{"compound": "PtAg₄Au₇", "space_group": "P1̄", "method": "r2SCAN", "theoretical electronic band gap [eV]": 0.0}
{"compound": "PdPtAgAl", "space_group": "I4/mmm", "system": "with the lattice vectors of PdPtAgGa", "method": "PBEsol", "remark": "without LO-TO splitting", "highest optical phonon frequency at Γ [cm⁻¹]": 347}
{"compound": "Y3FeGa3Sn2", "space_group": "P-62m", "method": "r2SCAN", "ωp [eV]": 1.36, "RMS Fermi velocity [×10⁵ m/s]": 2.30, "ρ0λ product [×10⁻¹⁶ Ω m²]": 67.1, "plasma frequency along the direction where it is lowest [eV]": 1.27, "maximum plasma energy ħω_p [eV]": 1.52, "ρλ product along the best axis [×10⁻¹⁶ Ω m²]": 50.2}
{"compound": "Rb₄I₃Br", "space_group": "Cmmm", "method": "r2SCAN+rVV10 shifted to the HSE06 gap", "threshold energy for direct absorption of 1 per micrometer [eV]": 4.93, "theoretical excess of the optical onset over the energy gap [eV]": 0.06, "threshold energy for direct absorption of 10 per micrometer [eV]": 5.89, "α_direct at λ = 589 nm [per μm]": 0.00, "theoretical maximum power conversion efficiency of a 0.5 μm thick solar cell from direct absorption [%]": 0.0}
{"compound": "SnMoO₄", "space_group": "I4₁md", "method": "r2SCAN", "Sn phonon band center [cm⁻¹]": 207, "Mo phonon band center [cm⁻¹]": 241, "O phonon band center [cm⁻¹]": 444}
{"compound": "Zr₃TaV₈", "space_group": "R3m", "method": "r2SCAN", "Ta spin moment magnitude (with SOC) [μB]": 0.15, "total ms (with SOC) [μB per formula unit]": 2.54}
{"compound": "Ni₄AlGe₃", "space_group": "R3", "system": "double counting: fixed, bands: pbesol, kelvin: 600", "method": "PBEsol+DMFT at 600 K with a fixed double counting", "minimum of the magnetic-ion character at the VBM and at the CBM (DMFT, 0 if gapless or if the gap is set by a wide band) [%]": 0.00}
{"compound": "Sr(OH)2", "space_group": "Pnma", "system": "Tm on Sr's site", "method": "r2SCAN with HSE06 band edges", "remark": "further charges may be stable", "zero-phonon line (ZPL) for hole capture at q = -1 [eV]": 5.66, "Franck-Condon shift dFC for capture of a hole by a center of charge -1 [eV]": 0.74, "average phonon energy ⟨ħω⟩ for hole trapping at a defect of charge -1 [meV]": 178, "classical hole capture barrier (q = -1) [eV]": 8.21, "PL peak position for radiative hole capture by the -1 charge state [eV]": 4.92}
{"compound": "SrTiTeO6", "space_group": "P-31c", "system": "at 600 K", "method": "r2SCAN", "lattice thermal conductivity (kL) [W/(m K)]": 3.0, "isotope-pure lattice thermal conductivity (LTC) [W/(m K)]": 3.0, "lattice thermal conductivity κL for 100 nm grains [W/(m K)]": 2.5, "lattice component of thermal diffusivity [mm²/s]": 1.1, "volumetric specific heat at constant volume [MJ/(m³ K)]": 2.73, "heat-capacity-weighted anharmonic phonon linewidth as a percentage of frequency": 3.9}
{"compound": "Ag₂HgAuF₈", "space_group": "P1̄", "method": "HSE06", "maximum absolute local magnetic moment on Ag (atomic-sphere integration) [μB]": 0.33}
{"compound": "C₁₂H₁₄Cl₂N₂Zn", "space_group": "C2/c", "method": "r2SCAN+rVV10", "effective mass of electrons [m0]": 3.70}
{"compound": "Y₃GaC", "space_group": "Pm3̄m", "method": "r2SCAN+SOC", "remark": "The undoped crystal's own electrons and holes change the coefficient by 10 μV/K or more up to 10²⁰ per cm³ at 300 K, up to 10²⁰ at 600 K and up to 10²¹ at 900 K, and the second set's often at heavier doping and lower temperature too. Those values, of which some even have their sign reversed, hang on the overlap, and on giving electrons and holes the same relaxation time. r2SCAN can close a real gap. HSE06 gives these bands no gap", "undoped electrical conductivity over relaxation time at 300 K [×10¹⁸ per Ω m s]": 8.3, "undoped electrical conductivity over relaxation time at 600 K [×10¹⁸ per Ω m s]": 12, "undoped electrical conductivity over relaxation time at 900 K [×10¹⁸ per Ω m s]": 18}
{"compound": "Al₂CrO₅", "space_group": "Cmcm", "method": "r2SCAN+U", "E_f [eV atom⁻¹]": -2.8}
{"compound": "V₄Al₄₁", "space_group": "F4̄3m", "method": "r2SCAN", "N(EF) [per eV per atom]": 0.39}
{"compound": "Ca₃Cu₂Zn₂P₄", "space_group": "P3̄m1", "method": "r2SCAN", "remark": "without LO-TO splitting", "highest optical phonon frequency at Γ [cm⁻¹]": 322}
{"compound": "BaZnGe", "space_group": "P6₃/mmc", "method": "PBEsol", "softest optical mode frequency at q = 0 (negative if unstable) [cm⁻¹]": 64.49}
{"compound": "ScSbSe3", "space_group": "P21/m", "system": "interstitial Sb", "method": "r2SCAN+rVV10 with HSE06 band edges", "remark": "further charges may be stable", "zero-phonon line (ZPL) for electron capture at q = +3 [eV]": 0.58, "relaxation energy for electron capture in charge state +3 [eV]": 0.15, "mean phonon energy Eph for capture of an electron by the +3 charge state [meV]": 18, "Huang–Rhys factor (lower bound) for electron capture in the +3 charge state": 8.4, "classical barrier for nonradiative electron capture in the +3 charge state [eV]": 0.30, "photoluminescence peak energy for radiative recombination of a conduction-band electron with the defect in charge state +3 [eV]": 0.43}
{"compound": "Rh₄AuMg₃", "space_group": "I4₁/amd", "method": "r2SCAN", "density of electronic states g(E) within roughly 0.4 eV on either side of the Fermi level [states/eV per atom]": 0.807, "configurational energy (P4/mmm ordering taken as zero) [meV atom⁻¹]": -10.42}
{"compound": "Al₇BN₈", "space_group": "Cm", "system": "Na dopant on a B site, in the growth regime where the defect forms most readily", "method": "r2SCAN with HSE06 band edges", "remark": "further charges may be stable", "midgap formation energy [eV]": -0.08}
{"compound": "TaNb₂C₂", "space_group": "Immm", "method": "r2SCAN", "bulk modulus [GPa]": 245}
{"compound": "BaCuF₆", "space_group": "R3̄m", "method": "r2SCAN", "5d-projected local density of states at the Fermi level per eV per barium atom": 0.032, "3d-projected local density of states at the Fermi level per eV per copper atom": 1.35, "2p-projected local density of states at the Fermi level per eV per fluorine atom": 0.50}
{"compound": "Li₂HfTeO₆", "space_group": "R3", "method": "r2SCAN+rVV10", "bulk modulus [GPa]": 83}
{"compound": "ZnTe(110)/V₂C interface", "method": "r2SCAN", "interfacial energy σ [J m⁻²]": 1.51}
{"compound": "Pb₅Se₃Te₂", "space_group": "C2/m", "system": "under 1.5 GPa", "method": "GW (G0W0 from r2SCAN)", "theoretical electronic band gap [eV]": 0.8}